Calculated properties

According to r2SCAN shifted to the HSE06 gap + spin-orbit coupling, LiCaBi (space group #189) has a calculated optical absorption onset relative to E$_{g}$ of 0.53 eV, a threshold energy for direct absorption of 10 per micrometer of 1.91 eV, a 589 nm absorption coefficient due to k-conserving transitions of 20 per μm and a photovoltaic efficiency limit of a 0.5 μm film from direct optical transitions of 17.3 %. At the r2SCAN+rVV10 shifted to the HSE06 gap level, BaSrAsH (space group #186) shows a calculated optical absorption onset relative to E$_{g}$ of 0.18 eV, a threshold energy for direct absorption of 10 per micrometer of 2.77 eV, a 589 nm absorption coefficient due to k-conserving transitions of 0.00 per μm and a photovoltaic efficiency limit of a 0.5 μm film from direct optical transitions of 9.0 %. According to r2SCAN+rVV10 shifted to the HSE06 gap, Ra$_{2}$MgP$_{2}$ (space group #36) has a calculated optical absorption onset relative to E$_{g}$ of 0.27 eV, a threshold energy for direct absorption of 10 per micrometer of 2.33 eV, a 589 nm absorption coefficient due to k-conserving transitions of 5.0 per μm and a photovoltaic efficiency limit of a 0.5 μm film from direct optical transitions of 25.4 %. According to r2SCAN+U+rVV10 shifted to the HSE06 gap, Fe$_{2}$InCl$_{8}$ (space group #8) has a calculated optical absorption onset relative to E$_{g}$ of 0.18 eV, a threshold energy for direct absorption of 10 per micrometer of 1.39 eV, a 589 nm absorption coefficient due to k-conserving transitions of 0.00 per μm and a photovoltaic efficiency limit of a 0.5 μm film from direct optical transitions of 14.7 %. At the r2SCAN+rVV10 shifted to the HSE06 gap level, AsS (arsenic(II) sulfide) (space group #19) shows a calculated optical absorption onset relative to E$_{g}$ of 0.11 eV, a threshold energy for direct absorption of 10 per micrometer of 2.84 eV, a 589 nm absorption coefficient due to k-conserving transitions of 0.00 per μm and a photovoltaic efficiency limit of a 0.5 μm film from direct optical transitions of 11.4 %. According to r2SCAN+U shifted to the HSE06 gap, MgCm$_{2}$VO$_{6}$ (space group #12) has a calculated optical absorption onset relative to E$_{g}$ of 0.43 eV, a threshold energy for direct absorption of 10 per micrometer of 4.20 eV, a 589 nm absorption coefficient due to k-conserving transitions of 0.00 per μm and a photovoltaic efficiency limit of a 0.5 μm film from direct optical transitions of 2.7 %. According to r2SCAN shifted to the HSE06 gap, Bi7Ru3O18 (space group Cm) has a calculated optical absorption onset relative to E$_{g}$ of 0.32 eV, a threshold energy for direct absorption of 10 per micrometer of 1.88 eV, a 589 nm absorption coefficient due to k-conserving transitions of 23 per μm and a photovoltaic efficiency limit of a 0.5 μm film from direct optical transitions of 23.4 %. At the r2SCAN+rVV10 shifted to the HSE06 gap level, TlSr$_{2}$AcS$_{4}$ (space group #10) shows a calculated optical absorption onset relative to E$_{g}$ of 1.63 eV, a threshold energy for direct absorption of 10 per micrometer of 3.81 eV, a 589 nm absorption coefficient due to k-conserving transitions of 0.00 per μm and a photovoltaic efficiency limit of a 0.5 μm film from direct optical transitions of 2.7 %. At the r2SCAN+rVV10 shifted to the HSE06 gap level, Tl3Mg2USe6 (space group C2/m) shows a calculated optical absorption onset relative to E$_{g}$ of 0.29 eV, a threshold energy for direct absorption of 10 per micrometer of 2.06 eV, a 589 nm absorption coefficient due to k-conserving transitions of 11 per μm and a photovoltaic efficiency limit of a 0.5 μm film from direct optical transitions of 20.4 %. At the r2SCAN shifted to the HSE06 gap level, AcAlOsO6 (space group P312) shows a calculated optical absorption onset relative to E$_{g}$ of 0.01 eV, a threshold energy for direct absorption of 10 per micrometer of 1.67 eV, a 589 nm absorption coefficient due to k-conserving transitions of 2.8 per μm and a photovoltaic efficiency limit of a 0.5 μm film from direct optical transitions of 30.3 %. According to r2SCAN shifted to the HSE06 gap, Ba2Zn2As2O (space group P63/mmc) has a calculated optical absorption onset relative to E$_{g}$ of 0.03 eV, a threshold energy for direct absorption of 10 per micrometer of 2.18 eV, a 589 nm absorption coefficient due to k-conserving transitions of 8.7 per μm and a photovoltaic efficiency limit of a 0.5 μm film from direct optical transitions of 31.7 %. At the r2SCAN shifted to the HSE06 gap level, La2CuScS5 (space group Pnma) shows a calculated optical absorption onset relative to E$_{g}$ of 0.80 eV, a threshold energy for direct absorption of 10 per micrometer of 3.05 eV, a 589 nm absorption coefficient due to k-conserving transitions of 0.86 per μm and a photovoltaic efficiency limit of a 0.5 μm film from direct optical transitions of 16.6 %. According to r2SCAN shifted to the HSE06 gap, Rb$_{3}$AmO$_{4}$ (space group #13) has a calculated optical absorption onset relative to E$_{g}$ of 0.17 eV, a threshold energy for direct absorption of 10 per micrometer of 2.22 eV, a 589 nm absorption coefficient due to k-conserving transitions of 0.00 per μm and a photovoltaic efficiency limit of a 0.5 μm film from direct optical transitions of 16.7 %. According to r2SCAN shifted to the HSE06 gap, PtRuO$_{4}$ (space group #14) has a calculated optical absorption onset relative to E$_{g}$ of 0.25 eV, a threshold energy for direct absorption of 10 per micrometer of 2.10 eV, a 589 nm absorption coefficient due to k-conserving transitions of 10 per μm and a photovoltaic efficiency limit of a 0.5 μm film from direct optical transitions of 21.7 %. According to r2SCAN+U shifted to the HSE06 gap, K$_{2}$CoCl$_{2}$F$_{4}$ (space group #12) has a calculated optical absorption onset relative to E$_{g}$ of 0.12 eV, a threshold energy for direct absorption of 10 per micrometer of 2.92 eV, a 589 nm absorption coefficient due to k-conserving transitions of 0.00 per μm and a photovoltaic efficiency limit of a 0.5 μm film from direct optical transitions of 7.0 %. According to r2SCAN+U+rVV10 shifted to the HSE06 gap, Tl2VBr5 (space group Cmcm) has a calculated optical absorption onset relative to E$_{g}$ of 0.07 eV, a threshold energy for direct absorption of 10 per micrometer of 4.02 eV, a 589 nm absorption coefficient due to k-conserving transitions of 0.00 per μm and a photovoltaic efficiency limit of a 0.5 μm film from direct optical transitions of 16.0 %.